Simulation summary

| compound | space group | theory | superconducting energy gap in the absence of 4f moments [meV] | relative width of the SC gap distribution (4f moments ignored) [%] | λL (no 4f moments) [nm] | coherence length ξ neglecting 4f moments [nm] | γ (with electron-phonon mass enhancement) [mJ/(K² mol of formula units)] | density of states at the Fermi level for both spins [per eV per atom] |
|---|---|---|---|---|---|---|---|---|
| PrPd₂As₂ | I4/mmm, #139 | DFT-r2SCAN | 0.18 | 68 | 55 | 510 | 5.5 | 0.30 |